Calculated properties

r²SCAN+rVV10 gives the (001) surface of BaGeS3 in P21/c (ending in BaS over S, from the bulk band edges) an E$_{vac}$ − E$_{VBM}$ of 5.17 eV.